With HSE06 hybrid DFT, we obtain for monoclinic HgCu₂SiS₄ (No. 7) a shortest Hg–neighbor distance in the first coordination shell of 2.530 Å and a longest Hg–X distance (X = first-shell neighbor) of 2.562 Å.